spinel Sc$_2$ZnO$_4$ | r2SCAN+D3(BJ) | enthalpy of formation: -3.23 eV/atom
NiInGaO4 in Imma | r2SCAN+U | enthalpy of formation: -1.80 eV/atom
CoAu$_2$CuIn$_2$ in #156 | vdW-DF2 (remark: doubtful: it includes the strain energy of another functional's geometry) | enthalpy of formation: 0.41 eV/atom
KHg$_2$InS$_4$ in #23 | r2SCAN+rVV10 | enthalpy of formation: -0.69 eV/atom
Sr$_2$RuZnO$_6$ in #12 | r2SCAN | enthalpy of formation: -2.07 eV/atom
C8H6ClN2S2 in P21 | r2SCAN+rVV10 | enthalpy of formation: 0.03 eV/atom
natalyite (NaVSi$_2$O$_6$) | HSE06+D3 | enthalpy of formation: -2.82 eV/atom
Cr3Si-type Nb$_3$Rh | LAK (remark: doubtful: it includes the strain energy of another functional's geometry) | enthalpy of formation: -0.26 eV/atom
Th2NBr3 in C2/m | r2SCAN+rVV10 | enthalpy of formation: -1.90 eV/atom
ZrIrGa$_5$ in #123 | HSE06 | enthalpy of formation: -0.57 eV/atom
In$_2$CCl$_2$ in #164 | PET-MAD-S 1.6 (machine-learned potential) | enthalpy of formation: -0.29 eV/atom
AlB2-type TaB$_2$ in #191 | optB86b-vdW | enthalpy of formation: -0.66 eV/atom; vs observed: formation enthalpy = -209.3 kJ/mol (298 K)
ScNi2Zn2 in C2/m | r2SCAN | enthalpy of formation: -0.34 eV/atom
Sc5Ga3N8 in P4mm | SG4 | enthalpy of formation: -1.24 eV/atom
Yb$_4$Bi$_2$O in #139 | MACE-MPA-0 (machine-learned potential) | enthalpy of formation: -1.64 eV/atom
ScV(PO$_4$)$_2$ in #12 | r2SCAN+U | enthalpy of formation: -2.89 eV/atom